Mg8Cd8Te3Se12S [C2, #5] was studied in HSEsol, where its cell volume (64 atoms) equals 1775 Å³.

Within r2SCAN meta-GGA, MnPd3In2 [P4/mmm] is found to have a unit cell volume (Z = 1) of 99.78 Å³.

Within rev-vdW-DF2, beta-PbO [Pbcm] is found to have a volume of the unit cell (8 atoms) of 154.9 Å³ and a volume per atom of 19.36 Å³.

Li3MgO [R-3m] was studied in DFT (PBEsol), where its unit cell volume (hexagonal axes, Z = 3) equals 203.9 Å³ and its volume per atom equals 13.59 Å³.

Within r2SCAN meta-GGA, BaIr2Tl5 [Immm, #71] is found to have a conventional cell volume (16 atoms) of 419.5 Å³.

Within DFT (PBEsol), ZrNbMoN3 [P-3m1, #164] is found to have a conventional cell volume of 127.5 Å³, a number of formula units Z of 2 and a volume per atom of 10.62 Å³.

orthorhombic nickel monosilicide [Pnma, #62] was studied in r2SCAN meta-GGA, where its volume of the unit cell (Z = 4) equals 95.18 Å³ and its volume per atom equals 11.90 Å³.

Within HSE06 hybrid DFT, Hf6Al3CN2 [C2/m, #12] is found to have a cell volume V of 383.2 Å³ and a number of formula units Z of 2.